Crystal; Space group; System; Functional; Remark; Result
CoPt2Cu2; R3m; (11-20) surface, 8.0 Å film; MACE-MPA-0 (machine-learned potential); -; γ_surf 1.83 J m-2
SrCuGe; Imm2; -; DFT-r2SCAN; -; "EFG Vzz (Cu) 10.5 ×10²¹ V/m²; EFG asymmetry (Cu) 0.11; Cu NQCC (absolute value) 55.9 MHz; highest nuclear quadrupole resonance frequency of copper 28.0 MHz; EFG Vzz (Ge) 14.0 ×10²¹ V/m²; EFG asymmetry (Ge) 0.03"
antiperovskite Ba3SnO; Pm-3m; p-type transport; HSE06 + SOC; -; "Seebeck coefficient at 900 K and a carrier concentration of 1e+18 cm⁻³ 30 μV/K; Seebeck coefficient at 900 K and a carrier concentration of 1e+19 cm⁻³ 44 μV/K; Seebeck coefficient at 900 K and a carrier concentration of 1e+20 cm⁻³ 107 μV/K; Seebeck coefficient at 900 K and a carrier concentration of 1e+21 cm⁻³ 82 μV/K"
Ir3Ge; I4/mcm; -; DFT-r2SCAN; -; shortest Ir–Ge distance 2.48 Å
Sr2Au3Ga4Bi; P-4m2; -; DFT-r2SCAN; -; "partial DOS of Sr 4d states at EF per eV and Sr atom 0.36; partial DOS of Au 5d states at EF per eV and Au atom 0.080; partial DOS of Ga 4s states at EF per eV and Ga atom 0.051; partial DOS of Ga 4p states at EF per eV and Ga atom 0.37; partial DOS of Bi 6s states at EF per eV and Bi atom 0.029; partial DOS of Bi 6p states at EF per eV and Bi atom 0.23"
Bi2TeS2; R3m; -; DFT-HSE06; -; calculated band gap Eg 1.15 eV
MgAg7Ga2Sn2; Cmmm; -; DFT-r2SCAN; -; "Ga NQCC (absolute value) 1.76 MHz; highest nuclear quadrupole resonance frequency of gallium 0.883 MHz; EFG Vzz (Sn) -3.65 ×10²¹ V/m²; EFG asymmetry (Sn) 0.28"
Rh3NiGa2; P-3m1; -; PBEsol+DMFT; -; "largest persistent d-electron local moment in the paramagnet 0.570 μB; max. d-shell μ_inst 1.190 μB; quasiparticle mass enhancement 1.819"
Mg2GaSn; P4/mmm; -; DFT-r2SCAN; -; "volume-normalized absorption cross section of a small nanosphere in water (400–700 nm) 8.3 μm²/μm³; volume-normalized absorption cross section of a small nanosphere in water (700–1350 nm) 3.9 μm²/μm³"
Sr3TiO5; I4/mcm; substitutional vanadium impurity at the titanium site, 1 in every 4 substituted; DFT-PBEsol; doubtful; calculated width of the largest electronic gap close to EF 2.293 eV
monoclinic LaVO4; -; substitutional chlorine impurity at the oxygen site, 4e site at (0.34, 0.61, 0.02), most favorable growth conditions for the defect; r²SCAN with HSE06 band edges; further charges may be stable; "E_form at the VBM (q = +1) -1.71 eV; E_form at the VBM (q = 0) 1.67 eV"
K3FeAs2; Ibam; -; DFT-HSE06; -; calculated smallest direct band-gap energy Eg,dir 1.48 eV
K4CuMg3F12; I4/mmm; -; r²SCAN+U; -; ΔEf -3.29 eV atom⁻¹
Co63Hf14Ni23 metallic glass; -; -; DFT-r2SCAN; "a learned potential made the glass; some cells are partly ordered"; mass density 10.3 g cm⁻³
GeSe; R-3m; -; r²SCAN+rVV10 shifted to the HSE06 gap; -; "calculated optical absorption onset relative to Eg 0.50 eV; absorption threshold for vertical transitions at α = 10 μm⁻¹ 1.26 eV; absorption coefficient at 589 nm from direct transitions 40 per μm; ideal solar conversion efficiency of a 0.5 micron thick PV cell without phonon-assisted absorption 1.9 %"
Ni2GeO4; Fd-3m; -; r²SCAN+U; -; heat capacity per unit mass at room temperature 0.516 J/(g K)
Nb3Cr5; Im-3m; -; PET-OMat-S (machine-learned potential); -; incompressibility 196 GPa
high-temperature clinoenstatite (MgSiO3); C2/c; Mg vacancy, site 4e at 0 0.74 0.25; r²SCAN with HSE06 band edges; -; "E(-/2-) - E_VBM 2.81 eV; E_CBM - E(-/2-) 3.77 eV"
La3Se2S; Immm; -; r²SCAN+rVV10; -; "⟨q_Bader⟩(La) 1.55 e; ⟨q_Bader⟩(Se) -1.52 e; ⟨q_Bader⟩(S) -1.61 e"
Cs2U2S5; Cmce; -; r²SCAN+rVV10; -; U spin moment magnitude (with SOC) 1.73 μB
BaAu2In3; C2/m; -; DFT-r2SCAN; -; "shortest Au–In distance 2.74 Å; shortest Ba–Au distance 3.46 Å"
ordered Hf0.875Zr0.125O2; P-1; interstitial zirconium, in the growth environment that most promotes this defect; r²SCAN with HSE06 band edges; further charges may be stable; formation energy for EF in the middle of the band gap 1.32 eV
CaCo3Si4O12; P1; -; DFT-HSE06; -; largest unsigned sphere-projected magnetic moment among cobalt sites 2.64 μB
fcc Au(111)/rhombohedral MoS2(0001) interface; -; -; r²SCAN+rVV10; this method failed a lab check: work of separation; separation work 0.614 J m-2
Ga3SiCN3; Pmn21; -; DFT-r2SCAN; -; "ρ 5.45 g cm⁻³; decomposition energy (negative if stable) 77 meV per atom; cohesion energy 4.95 eV atom⁻¹"
Ag2Nb2(P2O7)3; P63/m; -; DFT-r2SCAN; -; electron effective mass 2.40 m_0
RbZnCl3; Cmc21; -; r²SCAN+rVV10; -; "ρ 3.12 g cm⁻³; decomposition energy (negative if stable) 5 meV per atom; cohesion energy 3.11 eV atom⁻¹"
Hf3RhB4; Pmmm; -; DFT-r2SCAN; -; ΔEf -1.00 eV atom⁻¹
Co2NiGa2; Cmcm; -; DFT-r2SCAN; -; ΔEf -0.20 eV atom⁻¹
Y3CoGa5; P-62m; -; DFT-r2SCAN; -; "Bader volume averaged over Y sites 15.8 Å3; Bader volume averaged over Co sites 17.2 Å3; Bader volume averaged over Ga sites 21.5 Å3"
Fe17InO24; Imm2; -; r²SCAN+U; -; "ΔE_hull 8 meV per atom; ρ 5.24 g cm⁻³"
BaCd2P2; P-3m1; 300 K; r²SCAN+rVV10; -; "phonon thermal conductivity 5.6 W m⁻¹ K⁻¹; phonon thermal conductivity of the isotopically pure crystal 5.8 W m⁻¹ K⁻¹; lattice thermal conductivity at a grain size of 100 nm 3.4 W m⁻¹ K⁻¹; lattice contribution to the thermal diffusivity 3.6 mm²/s; constant-volume heat capacity 1.55 MJ/(m³ K); heat-capacity-weighted anharmonic linewidth (% of frequency) 1.2"